First-principles data

A substitutional Sn impurity at the Bi site in Ba2BiInS5 (Cmc21) was studied in r2SCAN+rVV10 with HSE06 band edges (remark: further charges may be stable), where its E(-1/+1) - E_VBM equals 1.34 eV and its E_CBM - E(-1/+1) equals 0.94 eV. Within r2SCAN+rVV10 shifted to the HSE06 gap, Rb4La3ScSe8 (R-3m) is found to have a refractive index for 589 nm light polarised normal to the c axis of 2.51 and a refractive index at 589 nm for light polarized along c of 2.32. Within r²SCAN, BaCe(PO4)2 (C2) is found to have a distance between the nearest phosphorus and oxygen atoms of 1.51 angstrom, a distance between the nearest cerium and oxygen atoms of 2.28 angstrom and a distance between the nearest barium and oxygen atoms of 2.73 angstrom. Within r²SCAN, ordered Sc3Se0.5S1.5 (P21/m) is found to have a J_s of 0.039 T and a P(E_F) of 15 %. Within HSE06, Na4CuAgAs2 (C2/m) is found to have a calculated lowest direct bandgap of 1.32 eV and a calculated E_gap with SO coupling of 1.28 eV. Ba3Ag2Ge3 (Cmcm) was studied in r²SCAN, where its resistivity × MFP, worst axis equals 62.7 ×10⁻¹⁶ Ω m² and its current spin polarization equals -10 %. Within r²SCAN, HfRh4Zn2Sn (P4/mmm) is found to have a ħω_p of 3.39 eV, a Fermi-surface rms average of v_F of 5.88 ×10⁵ m/s, an interconnect figure of merit ρλ of 27.0 ×10⁻¹⁶ Ω m², a smallest principal plasma frequency of 3.28 eV, a highest plasma frequency ω_p in any direction of 3.61 eV and a ρλ product along the best axis of 20.1 ×10⁻¹⁶ Ω m². CsCl-type TlBr (Pm-3m) was studied in MS0, where its electron band mass equals 0.23 m_e. As measured, it has an electron mass of 0.525 m_e (CsCl structure, polaron mass, R point). Within r²SCAN, CaS3 (Aea2) (-2.25% biaxial strain in the (001) plane, other dimensions held) is found to have a calculated energy band gap of 1.1 eV. Within r²SCAN, Mg5IrPd4 (P4/mmm) is found to have a Re(ε) at 633 nm of -10 and an Im(ε) at 633 nm of 11. Sc4GeS2 (Pnma) was studied in r2SCAN, for the best-conducting or the mean polarisation (remark: above a zero of ε1 at 1.86 eV that is too damped to count), where its ħω_p of the lowest plasmon (most conductive polarisation or polarisation average) equals 17.67 eV. AgGe2As3 (Cc) (at 300 K) was studied in r²SCAN (remark: metallic, and in good metals electrons carry most of the heat; the lattice part leaves out scattering by electrons, so may be too high), where its a-axis phonon thermal conductivity κ_ph equals 4.5 W m⁻¹ K⁻¹, its b-axis lattice thermal conductivity equals 3.6 W m⁻¹ K⁻¹ and its LTC along the c-axis equals 3.9 W m⁻¹ K⁻¹.